Simulation summary

PET-OMat-S (machine-learned potential) gives Mo8MnCoPt2Ni4 in #139 a cell volume V of 438.2 Å³ and a number of formula units Z of 2. CHGNet 0.3.0 (machine-learned potential) predicts that PtHgIn in #156 has a cell volume V (9 atoms) of 204.7 Å³. DFT (PBEsol) predicts that CdMnZnS3 in #44 (remark: not the ground state) has a cell volume V of 259.0 Å³ and a number of atoms in the cell of 12. rVV10 gives Sb3AsS6 in Pmc21 a cell volume V (Z = 2) of 495.5 Å³ and a volume per atom of 24.78 Å³. HSEsol predicts that PtPdAgMg in #47 has a cell volume V of 61.53 Å³ and a number of atoms in the cell of 4. DFT (r2SCAN) predicts that Ba2Au7In in P-4m2 has a cell volume V (10 atoms) of 247.7 Å³. MACE-MPA-0 (machine-learned potential) predicts that Ru3Rh in #44 has a cell volume V (Z = 2) of 111.2 Å³. vdW-DF2 predicts that alpha-strontium has a cell volume V (4 atoms) of 217.5 Å³. hybrid DFT (HSE06) gives perovskite Ni3MgC (remark: doubtful: the cells may be in different spin or electronic states, so their differences needn't come from the stated change) a cell volume V of 53.82 Å³ and a number of formula units Z of 1. r²SCAN+rVV10 gives Cu4SeS3 in #166 a cell volume V (hexagonal axes) of 855.8 Å³ and a number of atoms in the cell of 48. DFT (r2SCAN) gives Nb3Sb in Pm-3n a cell volume V of 147.2 Å³, a number of formula units Z of 2 and a volume per atom of 18.41 Å³. DFT (r2SCAN) predicts that La3AgIn12 in #123 has a cell volume V of 417.9 Å³ and a number of atoms in the cell of 16.